Crystal  Symmetry  Functional  Result
Pr2BC  C2/m, no. 12  r2SCAN+rVV10  nearest neighbours (B–C) 1.49 Å; nearest neighbours (Pr–C) 2.48 Å
Ce4CmO10  I4/mmm, no. 139  r2SCAN meta-GGA  electron mass (in the ab plane) 2.8 m_e
K3NpCl6  P21/c  r2SCAN+U  magnetisation 0.14 T
VNa2S2F  C2/m, no. 12  DFT (PBEsol)  lattice constant a 5.900 Å; lattice constant b 3.396 Å; lattice constant c 9.319 Å; density 3.203 g/cm³; mean distance to the nearest neighbour 2.378 Å; β of the conventional cell 90.08 °